{"formula": "GeNi₁₄Ru", "sg": "Amm2, orthorhombic", "xc": "DFT-r2SCAN", "energy above the convex hull [meV per atom]": 66, "cohesive energy (E_coh) [eV/atom]": 4.70, "N(E_F) [per eV per atom]": 1.11, "band-structure Sommerfeld coefficient γ_band [mJ/(mol K²)]": 41.8, "ρ_calc [g/cm^3]": 9.43}